DFT results

crystal; space group; theory; result
DyMo2O8Rb; P-3m1; r2SCAN shifted to the HSE06 gap; "n_o(589 nm) 1.80; refractive index n_c at 589 nm 1.85"
Rb2PaU2Se6; C2/m; r2SCAN+rVV10 shifted to the HSE06 gap; "refractive index at 589 nm for light polarized along b 1.88; refractive index for 589 nm light polarised at an angle of 5° to the a-axis 1.95; refractive index n for 589 nm light polarised almost normal to the a–b plane 2.27"
Ga2PoS4; I4/m; r2SCAN shifted to the HSE06 gap; "n_o(589 nm) 2.95; refractive index n_c at 589 nm 2.43"
LiNbI6; C2/m; r2SCAN+rVV10 shifted to the HSE06 gap; "refractive index for 589 nm light polarised at an angle of 25° to the a-axis 2.46; refractive index at 589 nm for light polarized along b 2.96; RI at 589 nm (46° from the c axis) 3.38"